When orthorhombic La2SiP2S2 (Imma) is calculated with r²SCAN, the shear modulus is 28 GPa and the Young's modulus is 76 GPa.
We ran r²SCAN on hexagonal Tm3Mn3Ga2Si (P-62m) and found that its shear modulus is 59.6 GPa, its Young's modulus is 143 GPa, its Poisson ratio is 0.20, its density is 8.08 g/cm³, its hydrostatic bulk modulus is 80.4 GPa and its universal anisotropy index is 0.49.
We ran r²SCAN on tetragonal La5Ag4Zn (P4/mmm) and found that its shear modulus is 19.8 GPa, its Young's modulus is 53.0 GPa, its Poisson ratio is 0.34, its density is 7.19 g/cm³, its hydrostatic bulk modulus is 53.6 GPa and its universal anisotropy index is 0.40.
We ran r²SCAN on tetragonal La2PdCu4Ga3 (P-4m2) and found that its shear modulus is 19.3 GPa, its Young's modulus is 54.4 GPa, its Poisson ratio is 0.41, its density is 7.68 g/cm³ and its hydrostatic bulk modulus is 96.2 GPa.